Simulation summary

r2SCAN run on Ca3Ru2Ge4 in C2/m finished: atomic volume = 20.7 Å³ per atom
LDA run on inverse Heusler Fe2CoSi in F-43m, +2% biaxial strain in the (001) plane finished: atomic volume = 10.4 Å³ per atom
r2SCAN run on Ag4GeP10 in R3m finished: atomic volume = 19.7 Å³ per atom
r2SCAN run on La3O2N in Fddd finished: atomic volume = 17.5 Å³ per atom